First-principles data

* SnSi₂O₆ (space group C2): rigid-ion Morse (force field) volume of the conventional unit cell (Z = 2) 266.8 Å³
* CsCl-type CsAu (space group Pm3̄m): PET-OMat-S (machine-learned potential) volume of the conventional unit cell 83.67 Å³, number of formula units Z 1
* La₂Sn₅ (space group Cmmm): r2SCAN volume of the conventional unit cell (28 atoms) 798.0 Å³
* Sb17S27 (space group P1): r2SCAN volume of the conventional unit cell (Z = 1) 1206 Å³
* Cu4TiTe4 (space group I-42m): B3PW91 volume of the conventional unit cell (18 atoms) 438.5 Å³
* MgAlGaO4 (space group Imma): PET-OMAD-S (machine-learned potential) volume of the conventional unit cell 272.3 Å³, number of atoms in the cell 28, volume per atom 9.727 Å³
* PrMoN₂ (space group Pnma): r2SCAN volume of the conventional unit cell (Z = 4) 216.5 Å³
* Cd₅ZnS₆ (space group Cm): PBE volume of the conventional unit cell (24 atoms) 600.2 Å³, volume per atom 25.01 Å³
* W₂IrPt (space group Pmm2): PBEsol volume of the conventional unit cell 59.52 Å³, number of formula units Z 1
* LuGa2Ge2 (space group I4/mmm): HISS volume of the conventional unit cell (10 atoms) 199.7 Å³
* ThCuPO (space group P4/nmm): r²SCAN+rVV10 volume of the conventional unit cell (Z = 2) 124.6 Å³, volume per atom 15.57 Å³
* SrCrO₄ (space group I4₁/a): HSE06 volume of the conventional unit cell (Z = 4) 334.5 Å³
* In₆PAs₅ (space group R3): r2SCAN volume of the conventional unit cell (hexagonal axes, 36 atoms) 1009 Å³, volume per atom 28.02 Å³
* CdPbP₈ (space group P4/nmm): r2SCAN volume of the conventional unit cell (20 atoms) 470.8 Å³
* TaNb2W3 (space group P2/m): HSE06 volume of the conventional unit cell (6 atoms) 99.94 Å³, volume per atom 16.66 Å³
* MgMoO₄ (space group I4₁/a): r2SCAN volume of the conventional unit cell 261.7 Å³, number of formula units Z 4